compound  space group  theory  remark  result
Th2OSe3  P-3m1  r²SCAN+rVV10  -  volume of the conventional unit cell (Z = 2) 337.4 Å³
Pr3(BO3)2Cl3  P63/m  r²SCAN  -  volume of the conventional unit cell (Z = 2) 426.4 Å³; volume per atom 15.23 Å³
TiNbMo6  P4/mmm  r²SCAN  -  volume of the conventional unit cell (Z = 1) 126.7 Å³; volume per atom 15.84 Å³
YCoNi  Imma  r²SCAN  -  volume of the conventional unit cell (12 atoms) 184.1 Å³; volume per atom 15.34 Å³
Ta2Zr4CN5  P3m1  PET-OMat-S (machine-learned potential)  -  volume of the conventional unit cell (Z = 1) 146.8 Å³
(H3O)NO3  R3c  r²SCAN+rVV10  -  volume of the conventional unit cell (hexagonal axes, 48 atoms) 417.6 Å³
AgAuB2O4  C2  rev-vdW-DF2  -  volume of the conventional unit cell (Z = 2) 204.5 Å³
LiCa2NpN4  I4/mmm  r²SCAN  -  volume of the conventional unit cell (16 atoms) 216.2 Å³
MgMnBi2S4Cl2  C2/m  PET-OMat-S (machine-learned potential)  not the ground state  volume of the conventional unit cell 467.0 Å³; number of formula units Z 2; volume per atom 23.35 Å³
Th2AsN2  P-3m1  r²SCAN+rVV10  -  volume of the conventional unit cell 102.8 Å³; number of atoms in the cell 5
MgSeS  Cm  MS0  -  volume of the conventional unit cell 135.5 Å³; number of atoms in the cell 6
HfAl  P-6m2  MACE-MPA-0 (machine-learned potential)  -  volume of the conventional unit cell 38.85 Å³; number of formula units Z 1